{"formula": "La2SeF2Cl2", "sg": "#166", "xc": "r²SCAN+D3(BJ)", "unit-cell volume (hexagonal axes) [Å³]": 474.5, "number of atoms in the cell": 21}
{"formula": "K2ZnC2O6", "sg": "R-3m", "xc": "DFT (PBEsol)", "unit-cell volume (hexagonal axes, 33 atoms) [Å³]": 394.8, "volume per atom [Å³]": 11.96}
{"formula": "2H-NbS2", "xc": "r²SCAN+rVV10", "unit-cell volume [Å³]": 117.3, "number of formula units Z": 2}
{"formula": "PrMgGa", "sg": "P-62m", "xc": "r2SCAN meta-GGA", "unit-cell volume (9 atoms) [Å³]": 222.3}
{"formula": "hexagonal tungsten bronze FeF3", "xc": "r²SCAN+U", "unit-cell volume [Å³]": 713.8, "number of formula units Z": 12}
{"formula": "NaCuS", "sg": "P4/nmm", "xc": "optB88-vdW", "unit-cell volume [Å³]": 101.2, "number of formula units Z": 2}
{"formula": "ThTe3", "sg": "#63", "xc": "rev-vdW-DF2", "unit-cell volume (Z = 4) [Å³]": 512.3}
{"formula": "Nb3TiCN2", "sg": "Immm", "xc": "DFT (PBEsol)", "unit-cell volume [Å³]": 163.6, "number of atoms in the cell": 14}
{"formula": "Ti2MnTl", "sg": "P4/mmm", "xc": "r2SCAN meta-GGA", "unit-cell volume (4 atoms) [Å³]": 65.42}
{"formula": "LuAuO2", "sg": "R-3m", "xc": "r2SCAN meta-GGA", "unit-cell volume (hexagonal axes) [Å³]": 189.0, "number of formula units Z": 3}
{"formula": "Ca2LaPt2PdPb3", "sg": "#38", "xc": "optPBE-vdW", "unit-cell volume (18 atoms) [Å³]": 444.9, "volume per atom [Å³]": 24.72}
{"formula": "InS", "sg": "#225", "xc": "DFT (PBEsol)", "unit-cell volume (Z = 4) [Å³]": 178.0, "volume per atom [Å³]": 22.25}